Task: estimate the r2SCAN with HSE06 band edges result for H at an interstitial site in α-YSF [P4/nmm, #129] (growth conditions most conducive to defect formation).
Answer: formation energy with Fermi level in mid gap 1.32 eV

Q: What does r2SCAN give for Nb12RuIn3 [Pmmm]?
A: The interband ε2 (0.5 eV) is 152, the interband ε2 (0.75 eV) is 73, the interband ε2 (1 eV) is 54, the interband ε2 (1.25 eV) is 46, the interband ε2 (1.5 eV) is 40 and the interband ε2 (2 eV) is 30.

Q: What does HSE06+D3(BJ) give for SnGa2Si3O11 [P1, #1]?
A: The bulk modulus is 50 GPa.

Task: estimate the r2SCAN+rVV10 result for RbCmS4 [P4/nbm, #125].
Answer: quadrupole coupling size (S) 43.0 MHz and highest NQR line (S) 21.5 MHz

Task: estimate the r2SCAN result for LiCu2AsS4 [I-42m].
Answer: highest phonon frequency 394 cm-1, highest longitudinal phonon frequency at gamma 384 cm-1, mean phonon frequency 219 cm-1, Debye temperature of the mean phonon frequency 421 K, widest phonon gap 13 cm-1 and zero point energy 40.8 meV/atom

Q: What does BEEF-vdW give for LiGaSe2 [Pna21]?
A: The energy of formation is -0.93 eV/atom.

Q: What does r2SCAN + spin-orbit coupling give for ScCoRuAl [F-43m]?
A: The orbital moments (spins along [110], Ru) is 0.000 μB.

Q: What does r2SCAN+rVV10 give for MgCaTe2 [I41/amd, #141]?
A: The density is 4.55 g/cm³, the energy above competing phases is 47 meV/atom and the cohesive energy is 3.69 eV/atom.